When Sc3BC4 (space group Immm) is calculated with r2SCAN meta-GGA, the total magnetic moment per atom is 0.00 Bohr magnetons per atom.
We ran r2SCAN meta-GGA on ordered MnSb0.25As0.75 (space group P-6m2) and found that its total magnetic moment per atom is 1.85 Bohr magnetons per atom.
We ran r2SCAN meta-GGA on SrIr3Al2 (space group P6/mmm) and found that its total magnetic moment per atom is 0.00 Bohr magnetons per atom.
We ran r2SCAN+rVV10 on Ag2Cu2O3 (space group I41/amd) and found that its total magnetic moment per atom is 0.00 Bohr magnetons per atom.
We ran r2SCAN+D3 on CaSO4·2H2O gypsum and found that its total magnetic moment per atom is 0.00 Bohr magnetons per atom.
When ZnSi2As2 (space group P2221) is calculated with r2SCAN meta-GGA, the total magnetic moment per atom is 0.00 Bohr magnetons per atom.
When CdPbPo2 (space group P212121) is calculated with r2SCAN+rVV10, the total magnetic moment per atom is 0.00 Bohr magnetons per atom.
We ran r2SCAN meta-GGA on ScMo3B4 (space group Pmm2) and found that its total magnetic moment per atom is 0.00 Bohr magnetons per atom.
We ran r2SCAN+rVV10 on KYSiS4 (space group P21) and found that its total magnetic moment per atom is 0.00 Bohr magnetons per atom.
We ran r2SCAN meta-GGA on Mn2Fe2Rh4B (space group P4/mmm) and found that its total magnetic moment per atom is 1.79 Bohr magnetons per atom.
We ran r2SCAN meta-GGA on Y3GaN (space group Pm-3m) and found that its total magnetic moment per atom is 0.00 Bohr magnetons per atom.
When K3MnCl5 (space group P63/mcm) is calculated with r2SCAN+rVV10, the total magnetic moment per atom is 0.00 Bohr magnetons per atom.
When Ba2SnSb4 (space group P-4m2) is calculated with DFT (PBE), the total magnetic moment per atom is 0.00 Bohr magnetons per atom.
When NaCaC2N (space group Cm) is calculated with DFT (PBEsol), the total magnetic moment per atom is 0.00 Bohr magnetons per atom.
When CsAlTe2 (space group I-4m2) is calculated with DFT (PBE), the total magnetic moment per atom is 0.00 Bohr magnetons per atom.
We ran r2SCAN meta-GGA on Ba2H2S (space group P-3m1) and found that its total magnetic moment per atom is 0.00 Bohr magnetons per atom.
We ran r2SCAN meta-GGA on LiCl (space group F-43m) and found that its total magnetic moment per atom is 0.00 Bohr magnetons per atom.
When ZrCu2Be3 (space group R3m) is calculated with r2SCAN meta-GGA, the total magnetic moment per atom is 0.00 Bohr magnetons per atom.
When CaNb2WSe6 (space group P-62m) is calculated with r2SCAN meta-GGA, the total magnetic moment per atom is 0.00 Bohr magnetons per atom.
We ran r2SCAN meta-GGA on KTaN2 (space group I-42d) and found that its total magnetic moment per atom is 0.00 Bohr magnetons per atom.
We ran r2SCAN+rVV10 on YPt (space group Pm-3m) and found that its total magnetic moment per atom is 0.00 Bohr magnetons per atom.
When ordered Li3Sb0.4As0.6 (space group P63/mmc) is calculated with r2SCANh, the total magnetic moment per atom is 0.00 Bohr magnetons per atom.
We ran r2SCAN+rVV10 on Mn3Ge2Te5 (space group P-3m1) and found that its total magnetic moment per atom is 0.00 Bohr magnetons per atom.
When Li8SnB (space group R-3m) is calculated with r2SCAN meta-GGA, the total magnetic moment per atom is 0.00 Bohr magnetons per atom.
When KVF3 (space group Cmc21) is calculated with r2SCAN+U, the total magnetic moment per atom is 0.00 Bohr magnetons per atom.
When NiHfS2 (space group P3m1) is calculated with r2SCAN meta-GGA, the total magnetic moment per atom is 0.00 Bohr magnetons per atom.
We ran r2SCAN+D3 on Bi2TeS2 (space group R-3m) and found that its total magnetic moment per atom is 0.00 Bohr magnetons per atom.
We ran r2SCAN meta-GGA on RbTiF4 (space group Cmcm) and found that its total magnetic moment per atom is 0.00 Bohr magnetons per atom.
We ran r2SCAN+rVV10 on Cs2NiO2 (space group I4/mmm) and found that its total magnetic moment per atom is 0.00 Bohr magnetons per atom.
When LaCuSi (space group P63/mmc) is calculated with r2SCAN+rVV10, the total magnetic moment per atom is 0.00 Bohr magnetons per atom.
When LuMgV2O6 (space group P1) is calculated with r2SCAN+U, the total magnetic moment per atom is 0.30 Bohr magnetons per atom.
When CuMoCl5 (space group C2/m) is calculated with r2SCAN+rVV10, the total magnetic moment per atom is 0.00 Bohr magnetons per atom.